Calculated properties

compound & symmetry & system & theory & remark & result \\
\hline
stannite copper cadmium tin sulfide & - & +2.4% uniaxial strain along [001], other dimensions held & PET-OMAD-S (machine-learned potential) & - & wavenumber of the lowest-lying optical phonon at the Brillouin zone centre (negative if imaginary) 64.41 1/cm \\
Ag2AuTlTiO4 & P-42m & - & MACE-MPA-0 (machine-learned potential) & - & wavenumber of the lowest-lying optical phonon at the Brillouin zone centre (negative if imaginary) -112.3 1/cm \\
zirconium vanadium iodide (ZrVI$_{6}$) & P-31m & - & rVV10 & not the ground state & wavenumber of the lowest-lying optical phonon at the Brillouin zone centre (negative if imaginary) 42.49 1/cm \\
Li$_{5}$Ag intermetallic & P-62m & - & hybrid DFT (HSE06) & - & wavenumber of the lowest-lying optical phonon at the Brillouin zone centre (negative if imaginary) 111.5 1/cm \\
ZrSn$_{2}$S$_{2}$Se$_{4}$ & C2/m & - & r2SCAN+rVV10 & - & wavenumber of the lowest-lying optical phonon at the Brillouin zone centre (negative if imaginary) 31.72 1/cm \\
boron triiodide & P6$_{3}$/m & at 4 GPa & PET-OMat-S+D3(BJ) (machine-learned potential) & - & wavenumber of the lowest-lying optical phonon at the Brillouin zone centre (negative if imaginary) 30.30 1/cm \\
lanthanum yttrium vanadium oxide (LaYV$_{2}$O$_{8}$) & I-4m2 & at 3 GPa & DFT (PBEsol) & - & wavenumber of the lowest-lying optical phonon at the Brillouin zone centre (negative if imaginary) 47.06 1/cm; direction-averaged optical dielectric constant 4.345; orientationally averaged refractive index in the long-wavelength limit 2.084; signed birefringence (n$_{ε}$ − n$_{ω}$) 0.210 \\
NaBeAs & P-6m2 & - & DFT (PBEsol) & - & wavenumber of the lowest-lying optical phonon at the Brillouin zone centre (negative if imaginary) 124.3 1/cm \\